Simulation summary

Task: estimate the r2SCAN+rVV10 result for YNi$_4$PSe$_4$ in C2/m.
Answer: net magnetic moment 0.05 μB/formula unit

Task: estimate the r2SCAN result for CsBeP in P6$_3$/mmc.
Answer: net magnetic moment 0.00 μB/formula unit

Q: What does PBE+U give for Cs$_4$CaMn$_3$F$_{12}$ in R$\bar{3}$m (remark: another spin order may be lower)?
A: The net magnetic moment is 5.0 μB/formula unit.

Task: estimate the PBEsol result for Sc$_5$In in Cmcm (remark: the magnetic order is undecided).
Answer: net magnetic moment 0.86 μB/formula unit

Task: estimate the r2SCAN result for GdF3 in Pnma (remark: the magnetic order is undecided).
Answer: net magnetic moment 7.0 μB/formula unit

Task: estimate the r2SCAN result for CsNiPd$_4$As$_3$ in Cmcm.
Answer: net magnetic moment 0.00 μB/formula unit

Task: estimate the r2SCAN result for MnCo$_2$Al$_3$ in I4/mmm (remark: doubtful; another spin order may be lower).
Answer: net magnetic moment 2.40 μB/formula unit

Task: estimate the r2SCAN result for Na$_2$MgRuH$_6$ in Fm$\bar{3}$m.
Answer: net magnetic moment 0.00 μB/formula unit

Task: estimate the LDA result for MnAu$_6$CdAg in Cm (remark: another spin order may be lower).
Answer: net magnetic moment 4.14 μB/formula unit

Task: estimate the r2SCAN result for Zn$_3$Ge$_3$N$_4$ in P1.
Answer: net magnetic moment 0.00 μB/formula unit

Q: What does r2SCAN give for ThCoSn in P$\bar{6}$2m?
A: The net magnetic moment is 0.00 μB/formula unit.

Q: What does AM05 give for FeCuPd$_8$Pt in Cm (remark: another spin order may be lower)?
A: The net magnetic moment is 5.04 μB/formula unit.

Task: estimate the r2SCAN+rVV10 result for Swarts reagent in C2/c.
Answer: net magnetic moment 0.00 μB/formula unit

Task: estimate the r2SCAN result for Si$_{16}$C$_{17}$ in P31m.
Answer: net magnetic moment 0.00 μB/formula unit

Task: estimate the LDA result for CaCoSn in P4/nmm.
Answer: net magnetic moment 0.41 μB/formula unit

Task: estimate the HSE06+D3(BJ) result for HfTiBr5I in Cm (remark: another spin order may be lower).
Answer: net magnetic moment 2.0 μB/formula unit

Q: What does rVV10 give for MnI2 in C2/m?
A: The net magnetic moment is 0.00 μB/formula unit.

Q: What does mBEEF give for CsKOs$_2$F$_{12}$ in R$\bar{3}$m (remark: another spin order may be lower)?
A: The net magnetic moment is 6.00 μB/formula unit.

Q: What does r2SCAN give for Fe$_6$CoRh$_4$Ga in Pmmm?
A: The net magnetic moment is 23.51 μB/formula unit.

Task: estimate the HSE06 result for Hf$_6$MnAs$_2$ in P$\bar{6}$2m (remark: other calculations of this phase find no net moment).
Answer: net magnetic moment 2.80 μB/formula unit

Task: estimate the r2SCAN+rVV10 result for RuB2 in Pmmn.
Answer: net magnetic moment 0.00 μB/formula unit

Task: estimate the r2SCAN result for Y$_3$Cu$_2$Al$_7$ in R$\bar{3}$m.
Answer: net magnetic moment 0.00 μB/formula unit

Task: estimate the r2SCAN+rVV10 result for Ca3Ga2Ge in Cmcm.
Answer: net magnetic moment 0.00 μB/formula unit

Q: What does rev-vdW-DF2 give for copper dibromide in C2/c?
A: The net magnetic moment is 0.00 μB/formula unit.

Q: What does r2SCAN give for Lu$_2$NiSb$_2$ in R3m?
A: The net magnetic moment is 0.00 μB/formula unit.

Task: estimate the r2SCAN result for YPdIn in P$\bar{6}$2m.
Answer: net magnetic moment 0.00 μB/formula unit

Task: estimate the r2SCAN result for Ta$_2$WSi$_6$ in C222.
Answer: net magnetic moment 0.00 μB/formula unit

Q: What does PBEsol+SOC give for CaCrF$_6$ in R$\bar{3}$m (remark: another spin order may be lower)?
A: The net magnetic moment is 2.00 μB/formula unit.

Q: What does r2SCAN give for LiMgFe$_4$O$_8$ in F$\bar{4}$3m (remark: not the ground state)?
A: The net magnetic moment is 19.00 μB/formula unit.

Task: estimate the r2SCAN result for SrU$_2$O$_6$ in Immm (remark: the magnetic order is undecided).
Answer: net magnetic moment 0.00 μB/formula unit

Q: What does HSE06 give for sillimanite (Al$_2$SiO$_5$)?
A: The net magnetic moment is 0.00 μB/formula unit.

Task: estimate the r2SCAN result for GdB$_2$C in Cmmm.
Answer: net magnetic moment 0.00 μB/formula unit